- La2Cu2In in P4/mbm: r2SCAN mean atoms-in-molecules (AIM) charge on La 1.32 e, mean atoms-in-molecules (AIM) charge on Cu -0.92 e, mean atoms-in-molecules (AIM) charge on In -0.80 e
- Zn4InGaO7 in P63/mmc, at 300 K: r2SCAN median mean free path of heat carriers 120 nm, median group velocity of heat-carrying phonons 2.6 km/s, thermal-conductivity-weighted median phonon lifetime 33 ps
- Nb3SeS3 in P6_3/m, random substitutional alloy: r2SCAN mixing energy 6.8 meV atom⁻¹, regular-solution interaction parameter 0.064 eV per shared site, crystal density 5.35 g/cm3, (V − V_Vegard)/V_Vegard 0.0 %
- Y2Ti4O11 in C2/c, mobile electrons: r2SCAN + spin-orbit coupling (remark: The electrons are so heavy that they may hop rather than move in bands, which the calculation assumes) Seebeck coefficient S at T = 300 K and doping concentration 1e+18 cm⁻³ -760 μV/K, Seebeck coefficient S at T = 300 K and doping concentration 1e+19 cm⁻³ -562 μV/K, Seebeck coefficient S at T = 300 K and doping concentration 1e+20 cm⁻³ -364 μV/K, Seebeck coefficient S at T = 300 K and doping concentration 1e+21 cm⁻³ -173 μV/K
- Mg2CoCr3S8 in R-3m, (01-12) surface, a half-occupied layer of Cr termination above 2 S: r2SCAN magnetization integrated within the sphere around each topmost Cr atom 2.09 Bohr magnetons
- trinickel silicide–silicon(110) interface, with interfacial Ga: r2SCAN interfacial energy per unit area (γ_int) 0.58 J/m2
- ordered La3Sn0.5Ge0.5 in P4/mmm: r2SCAN distance between the nearest lanthanum and germanium atoms 3.45 angstrom, distance between nearest lanthanum atoms 3.45 angstrom, distance between the nearest lanthanum and tin atoms 3.51 angstrom
- V2AtCl5 in Pm: r2SCAN+U+rVV10 effective mass of holes in a direction inclined at 7° to [101] 1.8 mₑ, effective mass of holes in a direction inclined at 7° to [10−1] 5.8 mₑ